crystal  space group  theory  remark  result
ZrPdP  P-62m  HISS  -  cell volume (9 atoms) 142.2 Å³
LaIr  Cmcm  r2SCAN+rVV10  -  cell volume 188.8 Å³; number of formula units Z 4
A15 Nb$_{3}$In  -  DFT (PBEsol)  -  cell volume 145.3 Å³; number of atoms in the cell 8
SrAc2S2F4  I4/mmm  r2SCAN+rVV10  -  cell volume 345.6 Å³; number of atoms in the cell 18
Zr$_{2}$CrB$_{2}$  P4/mbm  PET-OMat-S (machine-learned potential)  not the ground state  cell volume 131.2 Å³; number of atoms in the cell 10
CsPbF2I  Pmmm  PBE+D3(BJ)  -  cell volume 314.1 Å³; number of atoms in the cell 10
Sb$_{3}$O$_{4}$F  P2/c  r2SCAN+rVV10  -  cell volume 254.4 Å³; number of atoms in the cell 16
CuF  F-43m  SCAN  -  cell volume 108.6 Å³; number of formula units Z 4; volume per atom 13.57 Å³
TaMoS$_{2}$Se$_{2}$  P3m1  PBE+D3(BJ)  -  cell volume (6 atoms) 115.7 Å³; volume per atom 19.29 Å³
Y$_{3}$Sc$_{3}$AsSe$_{5}$  Cm  r2SCAN meta-GGA  -  cell volume 536.5 Å³; number of formula units Z 2; volume per atom 22.35 Å³
Au$_{2}$AgGa  P4/mmm  r2SCAN meta-GGA  -  cell volume (Z = 1) 68.28 Å³; volume per atom 17.07 Å³
BiGa$_{2}$AlN$_{4}$  C2  HSE06 hybrid DFT  -  cell volume (Z = 2) 208.4 Å³